DFT results

monoclinic Li₃Pm₂SmS₆ (No. 12) was studied in r2SCAN (remark: 4f levels left out), where its energy above the convex hull equals 3 meV atom⁻¹ and its ρ equals 4.17 g/cm³.
monoclinic potassium scandium tungstate (No. 15) was studied in r2SCAN, where its energy above the convex hull equals 0.0 meV atom⁻¹, its cohesive energy of the solid equals 6.34 eV atom⁻¹, its ρ equals 6.49 g/cm³ and its formation energy per atom including spin-orbit coupling equals -2.706 eV atom⁻¹.